First-principles data

With r2SCAN, we obtain for AlSc3 in Pm-3m a colour CIELAB (L*) of 80, a colour CIELAB (a*) of 0.00, a colour CIELAB (b*) of 13 and a colour CIELAB (C*) of 13.

Calculations on BiBa2Se4 in Pbam with r2SCAN+rVV10 yield a colour CIELAB (L*) of 54, a colour CIELAB (a*) of 0.00, a colour CIELAB (b*) of -12 and a colour CIELAB (C*) of 12.

Calculations on SnVNb6 in Cmmm with r2SCAN yield a colour CIELAB (L*) of 81, a colour CIELAB (a*) of 1, a colour CIELAB (b*) of 4 and a colour CIELAB (C*) of 4.

Calculations on GaZnCu in Pnma with r2SCAN yield a colour CIELAB (L*) of 84, a colour CIELAB (a*) of 4, a colour CIELAB (b*) of -1 and a colour CIELAB (C*) of 4.

Calculations on La3Ta2P2N4 in I4/mmm with r2SCAN yield a colour CIELAB (L*) of 70, a colour CIELAB (a*) of -3, a colour CIELAB (b*) of 3 and a colour CIELAB (C*) of 5.

With r2SCAN, we obtain for Ir7Y4Si6 in Im-3m a colour CIELAB (L*) of 75, a colour CIELAB (a*) of -4, a colour CIELAB (b*) of -2 and a colour CIELAB (C*) of 4.

Calculations on SnSbP in Cm with r2SCAN+rVV10 yield a colour CIELAB (L*) of 83, a colour CIELAB (a*) of 0.00, a colour CIELAB (b*) of 1 and a colour CIELAB (C*) of 1.

Calculations on Po2Se3 in C2/m with r2SCAN+rVV10 yield a colour CIELAB (L*) of 87, a colour CIELAB (a*) of -1, a colour CIELAB (b*) of -1 and a colour CIELAB (C*) of 1.

Calculations on Au4La3Ca in I4/mmm with r2SCAN yield a colour CIELAB (L*) of 84, a colour CIELAB (a*) of -8, a colour CIELAB (b*) of 27 and a colour CIELAB (C*) of 28.

With r2SCAN, we obtain for Al4NiSc in Cmcm a colour CIELAB (L*) of 81, a colour CIELAB (a*) of -1, a colour CIELAB (b*) of 0.00 and a colour CIELAB (C*) of 1.

With r2SCAN, we obtain for In5Pd6Ti in Cmmm a colour CIELAB (L*) of 82, a colour CIELAB (a*) of -1, a colour CIELAB (b*) of 10 and a colour CIELAB (C*) of 10.

Calculations on In3PdBa in Cmcm with r2SCAN yield a colour CIELAB (L*) of 79, a colour CIELAB (a*) of 5, a colour CIELAB (b*) of 10 and a colour CIELAB (C*) of 12.